SrNiGa$_2$ in No. 63 by r2SCAN => convex hull distance ΔE$_{hull}$ 22 meV/atom, E$_{coh}$ per atom 3.52 eV atom⁻¹, electronic density of states at the Fermi level N(E$_F$) 0.48 per eV per atom, bare linear specific-heat coefficient γ$_b$ 4.52 mJ/(mol K²), density 5.91 g/cm³